DFT results

Compound  Space group  Theory  Inverse range of the screening [Å⁻¹]
Mg3MoN4  Pmn2_1, no. 31  a fit to the RPA's screening (on r2SCAN's bands)  1.33
LiCd2AlTe4  Pmn2_1, no. 31  a fit to the RPA's screening (on r2SCAN's bands)  1.12
Bi6TiO8(PO4)2  C2  a fit to the RPA's screening (on r2SCAN's bands)  1.34
LiHgBO3  C2/c  a fit to the RPA's screening (on r2SCAN's bands)  1.35
AsP  Cmc2_1, no. 36  a fit to the RPA's screening (on r2SCAN's bands)  1.24
Ga4SnSb2Se  I-42m  a fit to the RPA's screening (on r2SCAN's bands)  1.15
Tl2Cd3Te4  P-4m2, no. 115  a fit to the RPA's screening (on r2SCAN's bands)  1.13